DFT results

BaAgCuCl5 [C2/c] was studied in r²SCAN+rVV10, where its net magnetic moment equals 0.00 μB/formula unit. Within HSE06 hybrid DFT, CuGa3P2Se2 [P-4m2] is found to have a net magnetic moment of 0.00 μB/formula unit. Within DFT (PBE), tenorite (cupric oxide) is found to have a net moment of 0.00 μB per formula unit. tetragonal Sr₃Al₁₀Si₂ [I4/mmm, no. 139] was studied in r2SCAN meta-GGA, where its magnetic moment per formula unit equals 0.00 μB. Cs6Cu3FeTa2Se4S8 [Fddd] was studied in r2SCAN meta-GGA, where its total spin moment equals 3.00 μB/formula unit. Within r2SCAN meta-GGA, tetragonal Sc₂TiZnC [P4/mmm, no. 123] is found to have a total magnetic moment per formula unit of 0.00 μB. Within SCAN+rVV10, rhombohedral Ba₂PrSbO₆ [R3̄, no. 148] (remark: other calculations of this phase find no net moment) is found to have a magnetic moment of 2.0 μB/formula unit. Within r2SCAN meta-GGA, orthorhombic IrNb₁₅N₁₆ [Fmm2, no. 42] is found to have a net magnetic moment per formula unit of 0.00 μB. Bi2MgO6 [P42/mnm] was studied in r2SCAN meta-GGA, where its total magnetic moment per formula unit equals 0.00 μB. Within r²SCAN+rVV10, KSbO2 [Pbcm] is found to have a magnetic moment of 0.00 μB/formula unit. TiVI6 [P-31m] was studied in r²SCAN+U+rVV10, where its net moment equals 0.00 μB/formula unit. RuCo3N [C2] was studied in HSE06 hybrid DFT (remark: another spin order may be lower), where its total spin moment per formula unit equals 5.98 μB. Within r2SCAN meta-GGA, cubic Cu₂MnSn [Fm3̄m, no. 225] is found to have a magnetic moment per formula unit of 4.14 μB. beta-cobalt aluminide was studied in rSCAN, where its total magnetic moment per formula unit equals 0.11 μB. Within r2SCAN meta-GGA, CaZn3V2O8 [R-3m] (remark: another spin order may be lower) is found to have a net moment per formula unit of 2.00 μB. Within SCAN, tetragonal WFe₄ [I4/mmm, no. 139] (remark: another spin order may be lower) is found to have a net moment of 8.92 μB per formula unit. trigonal Zr₂Nb₃CrN₆ [P3m1, no. 156] was studied in HSE06 hybrid DFT (remark: another spin order may be lower), where its net moment equals 1.89 μB/formula unit. Within r²SCAN+rVV10, monoclinic CuCd₂AlSe₂S₂ [Cm, no. 8] is found to have a total magnetic moment of 0.00 μB per formula unit. tetragonal ThNb₂Si₂C [P4/mmm, no. 123] was studied in DFT (PBE), where its total spin moment equals 0.00 μB per formula unit. monoclinic YScCu₅Be₂Al₃ [C2, no. 5] was studied in r2SCAN meta-GGA, where its total spin moment equals 0.00 μB/formula unit. tetragonal CrFe₅Pd₂ [I4/mmm, no. 139] was studied in rVV10 (remark: doubtful; another spin order may be lower), where its net magnetic moment equals 8.50 μB per formula unit. Within HSE06 hybrid DFT, tetragonal Sr₂Au₂CoO₂S₂ [I4/mmm, no. 139] (remark: another spin order may be lower) is found to have a magnetic moment of 2.98 μB/formula unit. KCuHgSiTe4 [P31] was studied in r2SCAN meta-GGA, where its magnetic moment per formula unit equals 0.00 μB. orthorhombic LaV₃O₉ [C222₁, no. 20] was studied in HSEsol, where its total spin moment equals 0.00 μB per formula unit.